Q: What does r2SCAN meta-GGA give for Ni3Ag2Cu2 (I4mm)?
A: The unit cell volume is 178.2 Å³ and the number of formula units Z is 2.

Q: What does r2SCAN meta-GGA give for kesterite Ag2ZnGeS4 (I-4)?
A: The unit-cell volume is 343.5 Å³ and the number of formula units Z is 2.

Q: What does SevenNet-0 (machine-learned potential) give for CdZn4O5 (I4/mmm)?
A: The conventional cell volume is 220.1 Å³, the number of formula units Z is 2 and the volume per atom is 11.01 Å³.

Task: estimate the HSE06+D3 result for CO2 (P4_2/mnm) (remark: doubtful: two programs disagree under rVV10).
Answer: cell volume (Z = 2) 90.62 Å³